DFT results

Rh2Ce3Si2 in Pbcm, No. 57
functional: r2SCAN
cell volume: 593.3 Å³
number of atoms in the cell: 28

Ga2BaH2 in P-3m1, No. 164
functional: r2SCAN
cell volume (Z = 1): 87.60 Å³

potassium hexabromotitanate in Fm-3m, No. 225
functional: r2SCAN
cell volume (36 atoms): 1134 Å³

W3Se2 in I4/mmm, No. 139
functional: rVV10
cell volume: 186.3 Å³
number of formula units Z: 2
volume per atom: 18.63 Å³

CuAl2Mo2 in I4mm, No. 107
functional: PBE
cell volume: 146.8 Å³
number of atoms in the cell: 10

ZrWS3Se in P3m1
functional: optB88-vdW
cell volume (Z = 1): 127.1 Å³
volume per atom: 21.18 Å³

HfCoNiSi3 in R3m
functional: PET-OMAD-S (machine-learned potential)
cell volume (hexagonal axes, 18 atoms): 257.0 Å³

Al3ScCa2 in P6_3/mmc, No. 194
functional: r2SCAN
cell volume: 283.7 Å³
number of atoms in the cell: 12

CdV2O9P2 in Pnma, No. 62
functional: r²SCAN+U
cell volume: 659.1 Å³
number of formula units Z: 4

Nb2CrZn in P4/mmm
functional: r²SCAN+rVV10
cell volume: 61.04 Å³
number of formula units Z: 1

vanadium(III) chloride in Pmmn, No. 59
functional: r²SCAN+rVV10
cell volume: 373.9 Å³
number of atoms in the cell: 16

AgBaSb in P6_3/mmc, No. 194
functional: r²SCAN+rVV10
cell volume: 187.0 Å³
number of atoms in the cell: 6

Cd2ZnPt6Rh3 in C2/m, No. 12
functional: PBEsol
cell volume: 358.0 Å³
number of formula units Z: 2
volume per atom: 14.91 Å³

CaLiI3 in P2_1/m, No. 11
functional: r²SCAN+rVV10
cell volume (10 atoms): 372.8 Å³
volume per atom: 37.28 Å³

Hg4BeMgS6 in Cm, No. 8
functional: HSE06
cell volume (24 atoms): 551.3 Å³

pyrochlore lanthanum cerate
functional: r2SCAN
cell volume (88 atoms): 1401 Å³

KNaTa2O6 in P4/mmm
functional: r2SCAN
cell volume: 124.9 Å³
number of formula units Z: 1

Ti6Hf2BaNa6O20 in R-3, No. 148
functional: r²SCAN+U
cell volume (hexagonal axes, 105 atoms): 1316 Å³

AgSb3 in R-3m, No. 166
functional: r2SCAN
cell volume (hexagonal axes): 315.8 Å³
number of atoms in the cell: 12

wurtzite magnesium oxide in P6_3mc, No. 186
functional: PBEsol
cell volume (4 atoms): 47.33 Å³

AlY4LaO9 in Cm, No. 8
functional: SevenNet-0 (machine-learned potential)
cell volume (30 atoms): 425.4 Å³
volume per atom: 14.18 Å³

ZnLi2Ge in F-43m, No. 216
functional: PBEsol
cell volume: 224.1 Å³
number of atoms in the cell: 16
volume per atom: 14.01 Å³

MoSSe in P-3m1, No. 164
functional: GFN1-xTB (tight binding)
remark: doubtful: it relaxed to a cell whose proportions differ from the given one's by over 8%
cell volume: 114.7 Å³
number of atoms in the cell: 6
volume per atom: 19.12 Å³

BaB2O3F2 in C2, No. 5
functional: HSE06
cell volume: 179.0 Å³
number of atoms in the cell: 16